{"compound": "Rb2Li3CoO4", "space_group": "Ibam", "method": "PBE+U", "unit cell volume (40 atoms) [Å³]": 562.8}
{"compound": "CoNiB", "space_group": "P4/mbm", "method": "DFT (r2SCAN)", "cell volume (Z = 4) [Å³]": 102.8}
{"compound": "AgHP2O6", "space_group": "R32", "method": "DFT (PBEsol)", "unit cell volume (hexagonal axes, Z = 3) [Å³]": 238.2}
{"compound": "niobium monoselenide", "space_group": "Cmcm", "method": "DFT (r2SCAN)", "unit cell volume (8 atoms) [Å³]": 142.5}